Computed values

monoclinic Tl2Hg3Te4 (thallium mercury telluride) (space group C2/c, #15) by r²SCAN+D3 => unit-cell volume (Z = 4) 1172 Å³
hexagonal CTe2 (space group P63/mmc, #194) by rVV10 => unit cell volume (6 atoms) 132.4 Å³, volume per atom 22.07 Å³
TaNBr (space group Pmmn) by r²SCAN+rVV10 => unit cell volume 114.7 Å³, number of atoms in the cell 6
Ta3TiCu6Ga2 (space group Cm) by DFT (PBEsol) (remark: doubtful: it relaxed to a cell whose proportions differ from the given one's by over 8%) => unit-cell volume 336.6 Å³, number of formula units Z 2
cubic CdTe by Stillinger-Weber (force field) => unit cell volume (8 atoms) 271.8 Å³, volume per atom 33.98 Å³
rhombohedral SnGeBi2Te5 (space group R3m, #160) by rev-vdW-DF2 => conventional cell volume (hexagonal axes) 893.2 Å³, number of formula units Z 3, volume per atom 33.08 Å³
monoclinic Ca4Rh2NiPdZn2 (space group Cm, #8) by SevenNet-0 (machine-learned potential) => unit cell volume (20 atoms) 415.0 Å³
orthorhombic LaInO3 by DFT (PBE) => cell volume V (Z = 4) 289.0 Å³, volume per atom 14.45 Å³
diamond-cubic Ge (space group Fd-3m) by CHGNet 0.3.0 (machine-learned potential) => conventional cell volume 191.0 Å³, number of atoms in the cell 8, volume per atom 23.87 Å³
Cu2ZnSnSe2S2 (space group Fmm2) by DFT (r2SCAN) => volume of the conventional unit cell (32 atoms) 684.2 Å³
tetragonal KVWO6 (potassium vanadium tungsten oxide) (space group P41, #76) by DFT (r2SCAN) => unit cell volume (Z = 4) 528.5 Å³
ZnNi4O5 (space group I4/m) by r²SCAN+U => unit cell volume 185.2 Å³, number of atoms in the cell 20
tetragonal zircon BiVO4 (space group I41/amd) by revTPSS => cell volume V (24 atoms) 347.9 Å³
cubic Hg-Y compound HgY (space group Pm-3m, #221) by DFT (PBE) => unit-cell volume (Z = 1) 51.82 Å³
Cd4S2TeSe (space group I-4) by hybrid DFT (HSE06) => unit cell volume 457.7 Å³, number of formula units Z 2, volume per atom 28.61 Å³
rutile GeO2 by r²SCAN, at 300 K with vibrations => cell volume V (Z = 2) 56.40 Å³, volume per atom 9.400 Å³
Ruddlesden–Popper Ba3Sn2O7 by DFT (r2SCAN) => conventional cell volume (24 atoms) 371.5 Å³, volume per atom 15.48 Å³
rhombohedral BiTlF6 (bismuth thallium fluoride) (space group R-3, #148) by PET-MAD-S 1.6 (machine-learned potential) (remark: doubtful: it relaxed to a cell whose proportions differ from the given one's by over 8%) => unit cell volume (hexagonal axes) 403.3 Å³, number of formula units Z 3
monoclinic Ni-Ir-Cu compound NiIrCu2 (space group C2/m, #12) by DFT (r2SCAN) => volume of the conventional unit cell (8 atoms) 96.08 Å³
tetragonal SbVO4 (space group I41/amd, #141) by SevenNet-l3i5 (machine-learned potential) => volume of the unit cell 338.8 Å³, number of atoms in the cell 24, volume per atom 14.12 Å³
orthorhombic Cu2MnZrSe4 (copper manganese zirconium selenide) (space group Fmm2, #42) by hybrid DFT (HSE06) => cell volume 776.0 Å³, number of atoms in the cell 32
trigonal GaScN2 (gallium scandium nitride) (space group P3m1, #156) by DFT (PBEsol) => unit cell volume 51.02 Å³, number of formula units Z 1, volume per atom 12.75 Å³
orthorhombic Mn-Pt compound MnPt5 (space group Cmmm, #65) by HSEsol => unit cell volume 176.7 Å³, number of formula units Z 2
hexagonal ZrSiC2 (space group P63mc, #186) by PET-OMat-S (machine-learned potential) => cell volume (Z = 2) 108.8 Å³